First-principles data

RPBE gives gamma-Ag2WO4 (Fd-3m) a unit cell volume (56 atoms) of 910.0 Å³. DFT-r2SCAN predicts that MgAu6Zn (No. 123) has a cell volume V of 135.8 Å³ and a number of formula units Z of 1. optB88-vdW predicts that Mg2PbSiSb4 (No. 82) has a conventional cell volume of 542.7 Å³, a number of formula units Z of 2 and a volume per atom of 33.92 Å³. DFT-r2SCAN predicts that ScTc (Pm-3m) has a cell volume V of 34.28 Å³ and a number of atoms in the cell of 2.